According to DFT-r2SCAN, Zr3PtSr4O12 (P-1) has a shear modulus of 85.2 GPa, a modulus of elasticity of 218 GPa, a Poisson ratio of 0.28, a mass per unit volume of 6.23 g/cm³, a bulk modulus of elasticity of 166 GPa and a universal anisotropy factor AU of 0.17.
At the DFT-r2SCAN level, OsCs3O4 (I4/mmm) (remark: the magnetic order is undecided) shows a maximum local moment m_max of 0.33 Bohr magnetons, a saturation magnetisation μ_0M_s of 0.00 T and an energy by which FM order is favored over the best competing order of -1 meV per magnetic atom.
At the r²SCAN+rVV10 level, NpBa2Na3S6 (C2/m) shows an energy offset ΔE to the next same-spin valence band of 0.16 eV.
At the phonons at Γ and the response to a field (r²SCAN+rVV10) level, ZnCd2As6 (F222) (temperature: 900, bands: hse06, carriers: holes, doping: 19) shows a static dielectric constant used in AMSET of 18.7 and an effective polar phonon frequency in energy units of 13 meV.
According to DFT-r2SCAN, ordered Na1.5Li0.5Se (P-4m2) has a cell volume per atom of 24 Å³ per atom.
According to r²SCAN+rVV10, Os2RaF12 (P-1) has a net magnetization of 0.0 μ_B/atom.
At the DFT-r2SCAN level, CaAg2HgCl6 (R3) shows a r2SCAN band gap without spin-orbit coupling of 1.90 eV.
According to PBE0, a N-for-O substitution in rutile GeO2 (P42/mnm) (remark: the host may rearrange around N_O(+4)) has a transition level ε(+4/0) measured from the VBM of 0.78 eV.
At the PET-OMat-S (machine-learned potential) level, cubic MoBaO3 (+1% uniaxial strain along [001]) (remark: without LO-TO splitting) shows a highest-frequency Γ mode without LO–TO splitting of 477 cm⁻¹.
According to r²SCAN+rVV10, the Al3AsTe3 (001) surface (Cm) (remark: may be polar) has a surface energy σ of 0.6 J/m^2.
At the r²SCAN, harmonic level, 4H-Ag (P63/mmc) shows a maximum phonon frequency (r2SCAN) of 165 cm⁻¹, a min. cell-doubling phonon freq. (r2SCAN, imaginary as negative) of 26 cm⁻¹ and an upper-to-lower edge frequency ratio of the lowest phonon band gap (r2SCAN, 1 if no gap) of 1.
At the r²SCAN+rVV10 level, ReAg2Cl6 (R-3) shows a convex hull distance ΔE_hull of 0.0 meV per atom, a cohesive energy of 3.30 eV per atom, a mass per unit volume of 5.04 g/cm³ and a formation energy per atom including spin-orbit coupling of -0.818 eV per atom.
According to DFT-r2SCAN, Ni6MnHf (P4/mmm) has an orbital-resolved DOS at EF for Hf 5d (eV⁻¹ per Hf atom) of 0.19, an orbital-resolved DOS at EF for Mn 3d (eV⁻¹ per Mn atom) of 0.20 and an orbital-resolved DOS at EF for Ni 3d (eV⁻¹ per Ni atom) of 0.57.
At the DFT-r2SCAN level, Ca2PdF6 (Cmce) shows a first-neighbor distance r(Pd–F) of 1.99 Å and a first-neighbor distance r(Ca–F) of 2.31 Å.
At the r²SCAN+rVV10 level, C26H20N6O12 (P-1) shows a density of states effective mass for electrons of 9.8 m₀, a Nc at 300 K of 7.7e+20 cm^-3, a CB1–CB2 separation of 0.14 eV, an effective mass (holes) of 33 m₀, a hole DOS mass mdh of 14 m₀ and a NV (300 K) of 1.3e+21 cm^-3.
At the r²SCAN+rVV10 level, Er(OH)Se (C2/m) shows a formation energy per atom of -2.2 eV per atom.
According to r²SCAN+rVV10, BiScSe2 (R-3m) has a K0 of 58 GPa.
At the DFT-r2SCAN level, Mg4Y3S8 (C2/m) shows an interband part of Im ε(ω) at a photon energy of 0.5 eV of 0.19, an interband part of Im ε(ω) at a photon energy of 0.75 eV of 0.58, an interband part of Im ε(ω) at a photon energy of 1 eV of 0.14, an interband part of Im ε(ω) at a photon energy of 1.25 eV of 0.21, an interband part of Im ε(ω) at a photon energy of 1.5 eV of 0.38 and an interband part of Im ε(ω) at a photon energy of 2 eV of 0.16.
According to DFT-HSE06, Mg3ZnO4 (P63mc) has a calculated band gap of 4.5 eV.
At the DFT-HSE06 level, NbVO10As2 (P4/n) shows a calculated smallest valence-to-conduction band separation at the same k-point of 3.60 eV and a calculated band gap including spin-orbit coupling of 3.54 eV.
According to dielectric-dependent PBE0, a monolayer WS2 channel with an a-LaYO3 dielectric (remark: a learned potential made the glass; this method failed its lab check) has a calculated energy gap of the insulator of 5.385 eV.
According to DFT-r2SCAN, Cu3Te4 (C2/m) has a Drude plasma frequency of 5.84 eV, a root mean square (RMS) electron velocity on the Fermi surface of 7.42 ×10⁵ m/s, a bulk resistivity × electron mean free path of 11.3 ×10⁻¹⁶ Ω m², a minimum plasma frequency of 5.12 eV, a Drude plasma energy (maximum over directions) of 6.72 eV and a resistivity scaling figure of merit ρλ for the best axis of 9.03 ×10⁻¹⁶ Ω m².
According to TPSS, Pd2Co5Fe3 (P3m1) (remark: doubtful: it includes the strain energy of another functional's geometry) has a formation energy per atom of 0.1 eV per atom.
At the r²SCAN+rVV10 level, NH5VO6P (Pca21) shows an average net Bader charge per N atom of -1.18 e, an average net Bader charge per H atom of 0.54 e, an average net Bader charge per V atom of 2.32 e, an average net Bader charge per P atom of 3.88 e and an average net Bader charge per O atom of -1.29 e.